Simulation summary

PaHCl₂ (R3m); r2SCAN+rVV10; geometric thickness of one layer (without vdW radii) 3.77 Å; strain ε of the layer when freed from the bulk 0.0 %; basal spacing of the crystal 6.66 Å; minimum interatomic separation between neighbouring layers 3.64 Å